Calculated properties

Crystal & Space group & Theory & Result \\
\hline
Hf3Ti3CoSb2 & P-62m & LDA & unit cell volume (Z = 1) 162.5 Å³ \\
HfTeO5 & C2/c & r2SCAN+rVV10 & conventional cell volume (Z = 4) 347.2 Å³; volume per atom 12.40 Å³ \\
V4Fe5Ge & P4/mmm & PBEsol & unit cell volume (Z = 1) 114.2 Å³; volume per atom 11.42 Å³ \\
ZrTiW2N4 & I-4m2 & PET-MAD-S 1.6 (machine-learned potential) & cell volume (16 atoms) 166.8 Å³; volume per atom 10.43 Å³ \\
Hf2Sn4Nb2O13 & P21 & r2SCAN & cell volume V 628.7 Å³; number of formula units Z 2 \\
PbPtSe & Pca21 & r2SCAN+rVV10 & cell volume (Z = 4) 262.1 Å³; volume per atom 21.84 Å³ \\
Ca2Mg2Si3Ge3 & Pm & PBEsol & unit cell volume 227.7 Å³; number of formula units Z 1 \\
Y2Pd4In3 & P-3m1 & PBEsol & unit cell volume (9 atoms) 172.8 Å³; volume per atom 19.20 Å³ \\
BaMg3O4 & Cmmm & rigid-ion Morse (force field) & volume of the unit cell (Z = 2) 196.2 Å³ \\
Al(OH)F2 & I41/amd & r2SCAN & volume of the conventional unit cell 470.0 Å³; number of atoms in the cell 40 \\
Nb5Co4Ge & Imma & r2SCAN & unit cell volume (Z = 4) 582.8 Å³ \\
Pb2LuTaO6 & I4 & r2SCAN+rVV10 & conventional cell volume 281.0 Å³; number of atoms in the cell 20 \\
HfPdSi & Pnma & PET-MAD-S 1.6 (machine-learned potential) & unit cell volume (12 atoms) 192.3 Å³; volume per atom 16.02 Å³ \\
Mg2ZrO4 & Pbam & r2SCAN+D3(BJ) & cell volume V 158.6 Å³; number of formula units Z 2 \\
Heusler MgNi2Sb & - & PBEsol & unit cell volume 226.3 Å³; number of formula units Z 4; volume per atom 14.14 Å³ \\
AlP & P-6m2 & PBEsol & volume of the conventional unit cell 32.87 Å³; number of formula units Z 1; volume per atom 16.44 Å³ \\
LiScAgAl & I-4m2 & PBEsol & cell volume 131.8 Å³; number of atoms in the cell 8 \\
TiMoNbIr & F-43m & r2SCAN+SOC & unit cell volume 250.8 Å³; number of atoms in the cell 16; volume per atom 15.67 Å³ \\
CoPt4 & R-3m & r2SCAN & volume of the unit cell (hexagonal axes) 219.0 Å³; number of formula units Z 3 \\
Bi2ZnTiO6 & P1 & r2SCAN+rVV10 & cell volume 134.0 Å³; number of atoms in the cell 10 \\
Ti3Cu & P4/mmm & r2SCAN+rVV10 & cell volume V (4 atoms) 62.18 Å³ \\
TiRh4ZnInGa & I-4m2 & r2SCAN & volume of the unit cell (Z = 4) 463.0 Å³ \\
Tl2Sr3Mn4O12 & C2/m & r2SCAN & unit-cell volume (42 atoms) 589.3 Å³ \\
Co3PdPt2 & P3m1 & MACE-MPA-0 (machine-learned potential) & cell volume V 82.07 Å³; number of formula units Z 1 \\